* PdSnTe4 in P2/m: r²SCAN+rVV10 main component Vzz of the EFG tensor at Pd 1.44 ×10²¹ V/m², (Vxx − Vyy)/Vzz at the Pd site 0.71, magnitude of the Pd quadrupole coupling constant 23.0 MHz, max. NQR freq. (Pd) 6.39 MHz, main component Vzz of the EFG tensor at Sn -4.44 ×10²¹ V/m², (Vxx − Vyy)/Vzz at the Sn site 0.67
* Zn(0001) deposited on rutile-structured SnO2(101): r²SCAN+rVV10 with HSE06 band edges ΦBn -0.30 eV